Computed values

Q: What does HSE06+SOC give for hole carriers in K₄I₂O₉ [P6₃/mmc] (remark: The holes are so heavy that they may hop rather than move in bands, which the calculation assumes)?
A: The maximum S²σ/τ at 300 K is 4.5 ×10¹⁰ W/(m K² s), the maximum S²σ/τ at 600 K is 4.5 ×10¹⁰ W/(m K² s) and the maximum S²σ/τ at 900 K is 4.2 ×10¹⁰ W/(m K² s).

Task: estimate the r2SCAN result for Cr₃CoIr₄ [I4/mmm].
Answer: worst-axis ρ0λ 26.8 ×10⁻¹⁶ Ω m²

Task: estimate the r2SCAN result for LuInF₆ [Fm-3m].
Answer: m*_DOS (electrons) 0.60 m_0, effective DOS Nc (T = 300 K) 1.2e+19 cm⁻³, energy separation between the two lowest conduction bands 3.48 eV, hole effective mass 6.4 m_0, effective hole mass for density of states calculations 28 m_0 and effective DOS Nv (T = 300 K) 3.7e+21 cm⁻³

Task: estimate the r²SCAN+rVV10 result for C₁₆H₁₁MnMoO₉S₂ [P-1].
Answer: enthalpy of formation -0.42 eV atom⁻¹

Q: What does r²SCAN+U give for InCrF6 [R-3] (at 300 K)?
A: The cubic anharmonicity of the forces at classical thermal amplitudes as a percentage of the harmonic term is 19, the Γ_4ph as a percentage of Γ_total for heat-carrying phonons is 11 and the percentage contribution of tunneling to thermal conductivity is 5.

Q: What does r2SCAN give for Hg₄ZnSeTe₄ [R3m]?
A: The unit-cell edge length a is 4.532 Å, the c-axis length is 55.56 Å, the theoretical density is 7.343 g/cm³, the average nearest-neighbor distance ⟨dNN⟩ is 2.737 Å, the d_min(Hg–first shell) is 2.670 Å and the distance from Hg to its farthest first-shell neighbor is 2.843 Å.

Q: What does r2SCAN give for the A15 V₃Ga (100) surface (terminated by V over V₂Ga)?
A: The work function Φ is 3.67 eV.

Task: estimate the r2SCAN result for Zn₂(TeO₃)F₂ [Pnma].
Answer: static dielectric constant κ 10.9

Task: estimate the r²SCAN+SOC result for electrons as charge carriers in Na₂Zn₂Si₂O₇ [Ama2].
Answer: maximum S²σ/τ at 300 K 2.8 ×10¹⁰ W/(m K² s), maximum S²σ/τ at 600 K 7.9 ×10¹⁰ W/(m K² s) and maximum S²σ/τ at 900 K 14 ×10¹⁰ W/(m K² s)

Task: estimate the r²SCAN+rVV10 result for Y₂CuInTe₄ [Cmcm].
Answer: E_above_hull 62 meV atom⁻¹, cohesive energy 4.29 eV atom⁻¹, theoretical density 5.98 g/cm³ and formation energy E_f calculated with spin–orbit coupling (SOC) -1.090 eV atom⁻¹

Task: estimate the HSE06 result for TaFeAs [P-62m] (remark: doubtful: it relaxed to a cell whose proportions differ from the given one's by over 8%).
Answer: enthalpy of formation -0.27 eV atom⁻¹

Q: What does r2SCAN give for a dilute C solute on N's site in eta-Mo3Fe3N [Fd-3m]?
A: The enthalpy of solution at saturation is 0.28 eV and the solute-induced volume change is 0.5 Å³ per solute atom.